compound	space group	method	result
AgSn3	Cmmm	SevenNet-l3i5 (machine-learned potential)	unit-cell volume (Z = 2) 206.1 Å³
EuSSe	Cm	PBEsol	unit-cell volume 290.4 Å³; number of atoms in the cell 12; volume per atom 24.20 Å³